Rb2BiPuTe4 (space group P2/m, no. 10) was studied in HSE06, where its calculated Eg^dir equals 1.71 eV.